Crystal	Symmetry	Theory	Result
As4F12O4	C222, No. 21	r²SCAN+D4	unit cell volume 556.0 Å³; number of atoms in the cell 40
S7SeSn4	R3m, No. 160	MACE-MPA-0 (machine-learned potential)	volume of the unit cell (hexagonal axes) 875.8 Å³; number of formula units Z 3
CsCl-type MgRh	Pm-3m	PET-MAD-S 1.6 (machine-learned potential)	cell volume 29.41 Å³; number of atoms in the cell 2
In2Ni3Sb	P6/mmm, No. 191	r²SCAN+SOC	cell volume V (6 atoms) 102.2 Å³
Cu2Ga7Sr3	C2/m, No. 12	GGA-PBEsol	cell volume 470.0 Å³; number of atoms in the cell 24
F6Rb2Zr	P-3m1, No. 164	HSEsol	unit cell volume 153.5 Å³; number of formula units Z 1
TiCo2Si	Fm-3m	r²SCAN-L	unit-cell volume (Z = 4) 187.9 Å³
AsB2P	P-4m2, No. 115	PET-MAD-S 1.6 (machine-learned potential)	conventional cell volume 50.51 Å³; number of atoms in the cell 4